DFT results

With r²SCAN+rVV10, we obtain for monoclinic C$_8$H$_{16}$N$_2$O$_8$S$_2$ [#14] a main component V$_{zz}$ of the EFG tensor at N of -2.10 ×10²¹ V/m², an asymmetry parameter of the electric field gradient at N of 0.86, an absolute value of the nuclear quadrupole coupling constant of nitrogen of 1.04 MHz, a highest NQR transition frequency for N of 1.00 MHz, a main component V$_{zz}$ of the EFG tensor at S of 4.63 ×10²¹ V/m² and an asymmetry parameter of the electric field gradient at S of 0.19.
Calculations on orthorhombic K$_2$AgP [#63] with r²SCAN+rVV10 and r²SCAN yield an electron–LO-phonon coupling constant α$_e$ of 1.21, a polaron binding energy E$_{pol}$ (electron) of 28 meV, an electron polaron mass of 0.49 m0, a hole polaron coupling constant (Froehlich alpha) of 2.62, a binding energy E$_{pol}$ of a hole polaron of 60 meV and a m* (hole polaron) of 3.6 m0.
Calculations on orthorhombic Sr$_2$YGaS$_5$ [#36] (evaluated at temperature T = 300 K) with r²SCAN yield a lattice thermal conductivity κ$_L$ of 2.4 W/m·K, a lattice thermal conductivity κ$_l$ in the absence of isotopic disorder of 2.4 W/m·K, a phonon thermal conductivity for a grain size of 100 nm of 1.8 W/m·K, a lattice thermal diffusivity α$_L$ of 1.5 mm²/s, a constant-volume heat capacity of 1.59 MJ/(m³ K) and a heat-capacity-weighted mean anharmonic linewidth relative to frequency (%) of 1.8.
Calculations on inverse spinel NiFe$_2$O$_4$ [#74] with r²SCAN+U (remark: in the model cell's axes, which needn't be the real crystal's) yield an elastic stiffness constant C$_{11}$ of 319 GPa, an elastic stiffness constant C$_{12}$ of 128 GPa, an elastic stiffness constant C$_{13}$ of 151 GPa, an elastic stiffness constant C$_{33}$ of 272 GPa, an elastic stiffness constant C$_{44}$ of 85.3 GPa and an elastic stiffness constant C$_{66}$ of 60.5 GPa.